Calculated properties

RuSbO4 (I41md); r2SCAN and HSE06 (remark: signs depend on the cell's orientation); piezoelectric constant e15: -0.12 C m⁻²; piezoelectric constant e31: -0.09 C m⁻²; piezoelectric constant e33: 0.11 C m⁻²
tetragonal Rh2WO6 (#136), (001) facet, outermost layer Rh, subsurface 2 O; r2SCAN; outward relaxation of surface Rh atoms relative to the slab center: -0.11 Å
NpPd2Au3 (Imm2); r2SCAN; occupation n_6d per Np atom: 2.3; centroid of the occupied Np 6d PDOS (E_F = 0): -3.46 eV; occupation n_5f per Np atom: 4.2; centroid of the occupied Np 5f PDOS (E_F = 0): -0.84 eV; occupation n_4d per Pd atom: 9.4; centroid of the occupied Pd 4d PDOS (E_F = 0): -2.72 eV
cubic Ca4As2Se (#227); r2SCAN+rVV10 shifted to the HSE06 gap; long-wavelength refractive index: 2.33; electronic contribution to the dielectric constant: 5.43; refractive index at 589 nm: 2.58; optical absorption edge at 1 μm⁻¹ (direct transitions only): 2.83 eV; theoretical excess of the optical onset over the energy gap: 1.11 eV; optical absorption edge at 10 μm⁻¹ (direct transitions only): 2.97 eV
AlF3 (P4/mbm), (310) surface, ending in AlF3 over 2 F, from the bulk band edges; r2SCAN; surface electron affinity (EA): 1.99 eV
tetragonal Cu2YGaS4 (#82), same cell size and shape as Cu2InGaS4; MACE-MPA-0 (machine-learned potential); wavenumber of the lowest-lying optical phonon at the Brillouin zone centre (negative if imaginary): 47.94 cm^-1
InGaSe2 (P-1); HSE12s; harmonic mean of the directional hole effective masses: 0.274 mₑ
tetragonal TiPt9Zn2 (#123); r2SCAN; titanium 3d density of states at the Fermi energy per eV per titanium atom: 0.56; platinum 5d density of states at the Fermi energy per eV per platinum atom: 0.81; zinc 3d density of states at the Fermi energy per eV per zinc atom: 0.015